We ran r2SCAN+rVV10 on trigonal AcKPo$_{2}$ in P3m1 and found that its ΔE$_{f}$ is -1.39 eV per atom.